First-principles data

| formula | symmetry | method | remark | result |
|---|---|---|---|---|
| Hf2FeAl3 intermetallic | P4332, #212 | r²SCAN | - | cell volume 391.2 Å³; number of atoms in the cell 24; volume per atom 16.30 Å³ |
| Sn3PbSe2Te2 | Fmm2, #42 | optB86b-vdW | - | cell volume 982.7 Å³; number of formula units Z 4; volume per atom 30.71 Å³ |
| Sr2Au intermetallic | Fm-3m, #225 | r²SCAN | - | cell volume 444.6 Å³; number of formula units Z 4; volume per atom 37.05 Å³ |
| ZrSnO4 | Cmmm | SevenNet-l3i5 (machine-learned potential) | - | cell volume 156.2 Å³; number of formula units Z 2 |
| Sr3MoN4 | C2/c | r²SCAN | - | cell volume 1804 Å³; number of formula units Z 12; volume per atom 18.79 Å³ |
| CaCu2O3 | Pmmn | PBEsol | - | cell volume (12 atoms) 145.3 Å³ |
| MoAl2 | Pmmn | HSE06 | - | cell volume 91.74 Å³; number of atoms in the cell 6 |
| Pt3Ag2Cu intermetallic | P-3m1, #164 | MACE-MPA-0 (machine-learned potential) | - | cell volume 93.49 Å³; number of atoms in the cell 6; volume per atom 15.58 Å³ |
| Be4Te3O | P-43m, #215 | SevenNet-0 (machine-learned potential) | - | cell volume (8 atoms) 139.9 Å³ |
| Cu4Zn2SiGeS8 | Amm2 | HSE06 | - | cell volume 591.6 Å³; number of formula units Z 2 |
| LaZnSbS | R-3m, #166 | MACE-MPA-0 (machine-learned potential) | - | cell volume (hexagonal axes) 646.2 Å³; number of atoms in the cell 24 |
| chromium tantalum zirconium carbide (Cr2TaZrC4) | P2/m, #10 | r²SCAN+rVV10 | not the ground state | cell volume (8 atoms) 83.87 Å³ |
| Mn2PI | P-6m2, #187 | vdW-DF-cx | not the ground state | cell volume (Z = 1) 73.62 Å³ |
| TaMoSi3C5 | P3m1, #156 | PET-MAD-S 1.6 (machine-learned potential) | - | cell volume 115.9 Å³; number of atoms in the cell 10 |
| Hf3MoAl2 | P-3m1 | PBEsol | - | cell volume 108.6 Å³; number of formula units Z 1; volume per atom 18.11 Å³ |
| Pb8Ge7SiF48 | P-1, #2 | PBE0 | - | cell volume 1047 Å³; number of atoms in the cell 64 |
| aluminum niobium oxide (AlNb2O6) | Cmmm, #65 | r²SCAN+D4 | - | cell volume 384.5 Å³; number of atoms in the cell 36 |
| BaCdAsF | P4/nmm | MACE-MPA-0 (machine-learned potential) | - | cell volume (8 atoms) 197.0 Å³ |
| Cu2FeTiS4 | P-4m2 | r²SCAN | - | cell volume 149.3 Å³; number of atoms in the cell 8 |
| BiGa2OF7 | Imm2 | r²SCAN | - | cell volume 311.5 Å³; number of atoms in the cell 22 |
| YPd3Zn2 intermetallic | P6/mmm, #191 | r²SCAN | - | cell volume (6 atoms) 103.6 Å³ |
| strontium platinum iridium oxide (Sr2PtIrO6) | C2/m, #12 | r²SCAN | - | cell volume (20 atoms) 271.8 Å³; volume per atom 13.59 Å³ |
| MgGaBi2 | P4/mmm | r²SCAN+rVV10 | - | cell volume (4 atoms) 103.2 Å³; volume per atom 25.79 Å³ |
| tungsten chromium oxide (WCrO4) | Immm, #71 | PET-OMat-S (machine-learned potential) | doubtful: it relaxed to a cell whose proportions differ from the given one's by over 8% | cell volume 270.8 Å³; number of atoms in the cell 24; volume per atom 11.28 Å³ |